crystal  space group  theory  result
PbCoHBP2O9  P-1  r2SCAN+U  size of the spin moment per cobalt atom with spin-orbit interaction included 2.63 μB
T-type Yb2S3  -  r2SCAN+rVV10  size of the spin moment per ytterbium atom with spin-orbit interaction included 0.67 μB; total spin moment (SOC included) 0.89 μB per formula unit
CoAuSn2  P-3m1  r²SCAN  size of the spin moment per cobalt atom with spin-orbit interaction included 0.66 μB
Ba2AlTiTe5  Cmc21  r2SCAN+rVV10  size of the spin moment per titanium atom with spin-orbit interaction included 0.95 μB; total spin moment (SOC included) 1.00 μB per formula unit